Simulation summary

tetragonal Ni6GaSi (No. 123); r2SCAN; ρλ along the worst axis: 18.0 ×10⁻¹⁶ Ω m²; transport spin polarization Pt: -3 %